## amorphous Fe76B12Hf12
r²SCAN results
remark: a learned potential made the glass
density d: 8.86 g/cm³

## MgK<sub>2</sub>ZnF<sub>6</sub> in Fm-3m
r²SCAN results
ρ<sub>calc</sub>: 3.621 g/cm³
mean nearest-neighbor separation: 2.159 Å
a-axis lattice constant: 8.027 Å
average distance from the K site to its 12 nearest neighbors: 2.838 Å

## amorphous Si90Zr10 oxynitride with 67% N
r²SCAN+rVV10 results
remark: a learned potential made the glass
volumetric mass density: 3.152 g/cm³
Young modulus: 181.453 GPa
⟨CN_cation⟩: 4.174
mean nearest-neighbour bond distance: 1.772 Å
energy of formation ΔE<sub>f</sub>: -1.675 eV/atom

## (HfO<sub>2</sub>)<sub>0.9</sub>(ZrO<sub>2</sub>)<sub>0.1</sub> glass
r²SCAN+rVV10 results
remark: a learned potential made the glass
volumetric mass density: 9.159 g/cm³
Young modulus: 150.887 GPa
⟨CN_cation⟩: 6.445
mean nearest-neighbour bond distance: 2.112 Å
energy of formation ΔE<sub>f</sub>: -3.715 eV/atom

## CoRu2 in R-3m
r²SCAN results
ρ<sub>calc</sub>: 11.31 g/cm³
decomposition energy ΔE<sub>d</sub> (compound minus competing phases): 83 meV atom⁻¹
E<sub>coh</sub>: 5.69 eV/atom
density of states at the Fermi energy: 0.84 per eV per atom

## Sn<sub>3</sub>Se<sub>5</sub> in P2<sub>1</sub>/m
r²SCAN+rVV10 results
ρ<sub>calc</sub>: 5.83 g/cm³
decomposition energy ΔE<sub>d</sub> (compound minus competing phases): 24 meV atom⁻¹
E<sub>coh</sub>: 3.42 eV/atom
density of states at the Fermi energy: 0.26 per eV per atom

## Ir16O45(ClO3) in R3, no spin
r²SCAN results
ρ<sub>calc</sub>: 9.04 g/cm³
E<sub>coh</sub>: 4.43 eV/atom
density of states at the Fermi energy: 0.482 per eV per atom

## BaCu in P63/mmc
rev-vdW-DF2 results
ρ<sub>calc</sub>: 4.83 g/cm³
decomposition energy ΔE<sub>d</sub> (compound minus competing phases): -42 meV atom⁻¹
density of states at the Fermi energy: 0.53 per eV per atom